Simulation summary

SrCa2 (P-3m1) was studied in DFT-r2SCAN, where its ΔE$_{hull}$ equals 30 meV/atom, its crystal binding energy relative to isolated atoms equals 1.96 eV per atom, its density of states at the Fermi level equals 1.03 per eV per atom, its unrenormalized Sommerfeld coefficient γ$_{0}$ equals 7.29 mJ/(mol K²) and its density equals 1.96 g/cc.
Within DFT-r2SCAN, Ba4Au3Ge20 (Pm-3n) is found to have a ΔE$_{hull}$ of 0.0 meV/atom, a crystal binding energy relative to isolated atoms of 3.92 eV per atom, a density of states at the Fermi level of 0.28 per eV per atom, an unrenormalized Sommerfeld coefficient γ$_{0}$ of 17.8 mJ/(mol K²), a density of 6.76 g/cc and an E$_{form}$ (SOC) of -0.372 eV per atom.
Within DFT-r2SCAN, hexagonal ordered Ba$_{0.5}$Ca$_{0.5}$Pd$_{2}$In (P$\bar{6}$m2, no. 187) is found to have a ΔE$_{hull}$ of 26 meV/atom, a crystal binding energy relative to isolated atoms of 3.86 eV per atom, a density of states at the Fermi level of 0.42 per eV per atom, an unrenormalized Sommerfeld coefficient γ$_{0}$ of 3.92 mJ/(mol K²) and a density of 7.41 g/cc.
Within r2SCAN+U, Sr4Ti4O11 (Amm2) is found to have a ΔE$_{hull}$ of 45 meV/atom, a density of states at the Fermi level of 0.19 per eV per atom, an unrenormalized Sommerfeld coefficient γ$_{0}$ of 8.7 mJ/(mol K²) and a density of 4.95 g/cc.
Within DFT-r2SCAN, orthorhombic ordered Hf$_{0.5}$Ti$_{1.5}$Ni (Cmcm, no. 63) is found to have a ΔE$_{hull}$ of 35 meV/atom, a crystal binding energy relative to isolated atoms of 5.22 eV per atom, a density of states at the Fermi level of 0.88 per eV per atom, an unrenormalized Sommerfeld coefficient γ$_{0}$ of 6.21 mJ/(mol K²), a density of 7.84 g/cc and an E$_{form}$ (SOC) of -0.274 eV per atom.
Nb14WFe (Cmmm) was studied in DFT-r2SCAN, where its ΔE$_{hull}$ equals 31 meV/atom, its crystal binding energy relative to isolated atoms equals 6.40 eV per atom, its density of states at the Fermi level equals 1.12 per eV per atom, its unrenormalized Sommerfeld coefficient γ$_{0}$ equals 42.2 mJ/(mol K²), its density equals 9.15 g/cc and its E$_{form}$ (SOC) equals 0.022 eV per atom.
Within DFT-r2SCAN, LaIr4Se8 (R-3m) is found to have a ΔE$_{hull}$ of 101 meV/atom, a crystal binding energy relative to isolated atoms of 4.71 eV per atom, a density of states at the Fermi level of 0.53 per eV per atom, an unrenormalized Sommerfeld coefficient γ$_{0}$ of 16.2 mJ/(mol K²), a density of 8.29 g/cc and an E$_{form}$ (SOC) of -0.662 eV per atom.
BaPd2SnAs (I4/mmm) was studied in DFT-r2SCAN, where its ΔE$_{hull}$ equals 25 meV/atom, its crystal binding energy relative to isolated atoms equals 4.09 eV per atom, its density of states at the Fermi level equals 0.36 per eV per atom, its unrenormalized Sommerfeld coefficient γ$_{0}$ equals 4.25 mJ/(mol K²), its density equals 8.00 g/cc and its E$_{form}$ (SOC) equals -0.814 eV per atom.
RhPd8Pt2 (C2/m) was studied in DFT-r2SCAN, where its ΔE$_{hull}$ equals 26 meV/atom, its crystal binding energy relative to isolated atoms equals 4.50 eV per atom, its density of states at the Fermi level equals 1.15 per eV per atom, its unrenormalized Sommerfeld coefficient γ$_{0}$ equals 29.7 mJ/(mol K²), its density equals 13.58 g/cc and its E$_{form}$ (SOC) equals 0.005 eV per atom.
Within DFT-r2SCAN, Mg5Bi (Cmmm) is found to have a ΔE$_{hull}$ of 74 meV/atom, a crystal binding energy relative to isolated atoms of 1.87 eV per atom, a density of states at the Fermi level of 0.39 per eV per atom, an unrenormalized Sommerfeld coefficient γ$_{0}$ of 5.52 mJ/(mol K²), a density of 3.87 g/cc and an E$_{form}$ (SOC) of -0.045 eV per atom.
orthorhombic Sc$_{2}$Al$_{3}$ (Fdd2, no. 43) was studied in DFT-r2SCAN, where its ΔE$_{hull}$ equals 58 meV/atom, its crystal binding energy relative to isolated atoms equals 4.22 eV per atom, its density of states at the Fermi level equals 0.72 per eV per atom, its unrenormalized Sommerfeld coefficient γ$_{0}$ equals 8.50 mJ/(mol K²) and its density equals 2.95 g/cc.
Within r2SCAN+rVV10, La8CoIr3 (R-3m) is found to have a ΔE$_{hull}$ of 63 meV/atom, a crystal binding energy relative to isolated atoms of 5.58 eV per atom, a density of states at the Fermi level of 0.91 per eV per atom, an unrenormalized Sommerfeld coefficient γ$_{0}$ of 25.8 mJ/(mol K²), a density of 7.89 g/cc and an E$_{form}$ (SOC) of -0.430 eV per atom.
Within DFT-r2SCAN, tetragonal Y$_{4}$ZrAg$_{5}$ (P4/mmm, no. 123) is found to have a ΔE$_{hull}$ of 47 meV/atom, a crystal binding energy relative to isolated atoms of 3.89 eV per atom, a density of states at the Fermi level of 0.56 per eV per atom, an unrenormalized Sommerfeld coefficient γ$_{0}$ of 13.2 mJ/(mol K²) and a density of 7.10 g/cc.
Within DFT-r2SCAN, RhPd12Pt3 (P4/mmm) is found to have a ΔE$_{hull}$ of 22 meV/atom, a crystal binding energy relative to isolated atoms of 4.48 eV per atom, a density of states at the Fermi level of 1.40 per eV per atom, an unrenormalized Sommerfeld coefficient γ$_{0}$ of 52.6 mJ/(mol K²), a density of 13.64 g/cc and an E$_{form}$ (SOC) of -0.002 eV per atom.
Within DFT-r2SCAN, monoclinic Pd$_{6}$Ag$_{3}$Ga (P2$_{1}$/m, no. 11) is found to have a ΔE$_{hull}$ of 16 meV/atom, a crystal binding energy relative to isolated atoms of 3.84 eV per atom, a density of states at the Fermi level of 0.44 per eV per atom, an unrenormalized Sommerfeld coefficient γ$_{0}$ of 10.4 mJ/(mol K²) and a density of 11.03 g/cc.
Th2Ru2Pb (Cmmm) was studied in DFT-r2SCAN, where its ΔE$_{hull}$ equals 0.0 meV/atom, its crystal binding energy relative to isolated atoms equals 6.00 eV per atom, its density of states at the Fermi level equals 0.55 per eV per atom, its unrenormalized Sommerfeld coefficient γ$_{0}$ equals 6.50 mJ/(mol K²), its density equals 12.11 g/cc and its E$_{form}$ (SOC) equals -0.551 eV per atom.
monoclinic ScHf$_{2}$TiN$_{4}$ (P2/m, no. 10) was studied in DFT-r2SCAN, where its ΔE$_{hull}$ equals 33 meV/atom, its crystal binding energy relative to isolated atoms equals 7.06 eV per atom, its density of states at the Fermi level equals 0.30 per eV per atom, its unrenormalized Sommerfeld coefficient γ$_{0}$ equals 5.68 mJ/(mol K²), its density equals 9.50 g/cc and its E$_{form}$ (SOC) equals -1.986 eV per atom.
Fe5V14O32 (P1) was studied in r2SCAN+U, where its ΔE$_{hull}$ equals 48 meV/atom, its density of states at the Fermi level equals 0.13 per eV per atom, its unrenormalized Sommerfeld coefficient γ$_{0}$ equals 15.3 mJ/(mol K²) and its density equals 4.54 g/cc.
hexagonal Tm$_{2}$In (P6$_{3}$/mmc, no. 194) was studied in DFT-r2SCAN, where its ΔE$_{hull}$ equals 0.0 meV/atom, its density of states at the Fermi level equals 0.96 per eV per atom, its unrenormalized Sommerfeld coefficient γ$_{0}$ equals 6.78 mJ/(mol K²), its density equals 9.40 g/cc and its total magnetic moment without the 4f contribution equals 0.61 μB per formula unit.
Within r2SCAN+rVV10, tetragonal SrEu$_{2}$AsCl$_{3}$ (P4/mmm, no. 123) is found to have a ΔE$_{hull}$ of 49 meV/atom, a crystal binding energy relative to isolated atoms of 4.30 eV per atom, a density of states at the Fermi level of 0.04 per eV per atom, an unrenormalized Sommerfeld coefficient γ$_{0}$ of 0.77 mJ/(mol K²) and a density of 4.48 g/cc.
Within DFT-r2SCAN, BaNiIrAs2 (I-4m2) is found to have a ΔE$_{hull}$ of 43 meV/atom, a crystal binding energy relative to isolated atoms of 4.62 eV per atom, a density of states at the Fermi level of 0.63 per eV per atom, an unrenormalized Sommerfeld coefficient γ$_{0}$ of 7.40 mJ/(mol K²), a density of 8.58 g/cc and an E$_{form}$ (SOC) of -0.704 eV per atom.
MnFe2AuN (P4/mmm) was studied in DFT-r2SCAN, where its ΔE$_{hull}$ equals 34 meV/atom, its crystal binding energy relative to isolated atoms equals 4.37 eV per atom, its density of states at the Fermi level equals 0.36 per eV per atom, its unrenormalized Sommerfeld coefficient γ$_{0}$ equals 4.25 mJ/(mol K²), its density equals 10.38 g/cc and its E$_{form}$ (SOC) equals -0.230 eV per atom.
Within r2SCAN+rVV10, Tl2MgU2Se6 (C2/m) is found to have a ΔE$_{hull}$ of 37 meV/atom, a crystal binding energy relative to isolated atoms of 4.37 eV per atom, a density of states at the Fermi level of 0.21 per eV per atom, an unrenormalized Sommerfeld coefficient γ$_{0}$ of 5.6 mJ/(mol K²), a density of 6.90 g/cc and an E$_{form}$ (SOC) of -1.187 eV per atom.
Within DFT-r2SCAN, tetragonal Fe$_{2}$RhIr (P4/mmm, no. 123) is found to have a ΔE$_{hull}$ of 6 meV/atom, a crystal binding energy relative to isolated atoms of 5.68 eV per atom, a density of states at the Fermi level of 0.25 per eV per atom, an unrenormalized Sommerfeld coefficient γ$_{0}$ of 2.40 mJ/(mol K²), a density of 12.7 g/cc and an E$_{form}$ (SOC) of -0.205 eV per atom.
cubic Y$_{2}$AgAu (Fm$\bar{3}$m, no. 225) was studied in DFT-r2SCAN, where its ΔE$_{hull}$ equals 13 meV/atom, its crystal binding energy relative to isolated atoms equals 4.26 eV per atom, its density of states at the Fermi level equals 0.55 per eV per atom, its unrenormalized Sommerfeld coefficient γ$_{0}$ equals 5.20 mJ/(mol K²), its density equals 8.59 g/cc and its E$_{form}$ (SOC) equals -0.647 eV per atom.
Within DFT-r2SCAN, rhombohedral CaLa$_{2}$Ir (R$\bar{3}$m, no. 166) is found to have a ΔE$_{hull}$ of 35 meV/atom, a crystal binding energy relative to isolated atoms of 4.75 eV per atom, a density of states at the Fermi level of 0.94 per eV per atom, an unrenormalized Sommerfeld coefficient γ$_{0}$ of 8.92 mJ/(mol K²), a density of 5.55 g/cc and an E$_{form}$ (SOC) of -0.456 eV per atom.
orthorhombic SrMg$_{2}$Au$_{3}$ (Cmcm, no. 63) was studied in DFT-r2SCAN, where its ΔE$_{hull}$ equals 60 meV/atom, its crystal binding energy relative to isolated atoms equals 3.21 eV per atom, its density of states at the Fermi level equals 0.40 per eV per atom, its unrenormalized Sommerfeld coefficient γ$_{0}$ equals 5.64 mJ/(mol K²), its density equals 8.83 g/cc and its E$_{form}$ (SOC) equals -0.631 eV per atom.
Within DFT-r2SCAN, orthorhombic Ba$_{2}$PdAuAl$_{4}$ (Amm2, no. 38) is found to have a ΔE$_{hull}$ of 11 meV/atom, a crystal binding energy relative to isolated atoms of 3.85 eV per atom, a density of states at the Fermi level of 0.49 per eV per atom, an unrenormalized Sommerfeld coefficient γ$_{0}$ of 9.20 mJ/(mol K²), a density of 5.68 g/cc and an E$_{form}$ (SOC) of -0.620 eV per atom.
tetragonal NbCo$_{3}$In$_{2}$ (P4/mmm, no. 123) was studied in DFT-r2SCAN, where its ΔE$_{hull}$ equals 116 meV/atom, its crystal binding energy relative to isolated atoms equals 4.21 eV per atom, its density of states at the Fermi level equals 0.46 per eV per atom, its unrenormalized Sommerfeld coefficient γ$_{0}$ equals 6.48 mJ/(mol K²) and its density equals 9.13 g/cc.
Within DFT-r2SCAN, Ca3IrZn3 (C2/m) is found to have a ΔE$_{hull}$ of 33 meV/atom, a crystal binding energy relative to isolated atoms of 2.89 eV per atom, a density of states at the Fermi level of 0.54 per eV per atom, an unrenormalized Sommerfeld coefficient γ$_{0}$ of 8.96 mJ/(mol K²), a density of 5.15 g/cc and an E$_{form}$ (SOC) of -0.344 eV per atom.
orthorhombic Y$_{4}$CuSn$_{8}$ (Pmm2, no. 25) was studied in DFT-r2SCAN, where its ΔE$_{hull}$ equals 24 meV/atom, its crystal binding energy relative to isolated atoms equals 4.15 eV per atom, its density of states at the Fermi level equals 0.36 per eV per atom, its unrenormalized Sommerfeld coefficient γ$_{0}$ equals 11.0 mJ/(mol K²), its density equals 6.91 g/cc and its E$_{form}$ (SOC) equals -0.577 eV per atom.
tetragonal BaAgTe$_{2}$ (P4/nmm, no. 129) was studied in r2SCAN+rVV10, where its ΔE$_{hull}$ equals 37 meV/atom, its crystal binding energy relative to isolated atoms equals 3.69 eV per atom, its density of states at the Fermi level equals 0.12 per eV per atom, its unrenormalized Sommerfeld coefficient γ$_{0}$ equals 1.12 mJ/(mol K²), its density equals 6.67 g/cc and its E$_{form}$ (SOC) equals -1.082 eV per atom.